DFT results

## AcFe2Ge2 (#139)
r²SCAN results
E_hull (compound itself excluded from the hull): 74 meV atom⁻¹
density of states at the Fermi level: 0.53 per eV per atom